Calculated properties

BaSeF (space group C2/m); r2SCAN+rVV10; vibrational entropy S$_{vib}$ at T = 50 K 15.9 J/(mol K); vibrational entropy S$_{vib}$ at T = 100 K 43.8 J/(mol K); vibrational entropy S$_{vib}$ at T = 200 K 85.5 J/(mol K); vibrational entropy S$_{vib}$ at T = 298 K 113.1 J/(mol K); vibrational entropy S$_{vib}$ at T = 600 K 164.1 J/(mol K); vibrational entropy S$_{vib}$ at T = 1000 K 201.9 J/(mol K)